DFT results

| Formula | Symmetry | Case | Theory | Energy difference ΔE with respect to the unstrained lattice [meV per atom] | Uniaxial stress σ (positive in tension) [GPa] |
|---|---|---|---|---|---|
| C | Fd-3m | -1.2% uniaxial strain along [111] | rev-vdW-DF2 | 3.068 | -14.49 |